First-principles data

formula & method & remark & refractive index at 633 nm \\
\hline
glassy Si77N17O6 (mass density 2.220 g cm⁻³) & r²SCAN with HSE06's shift & a learned potential made the glass; this method failed a lab check: refractive index & 3.577 \\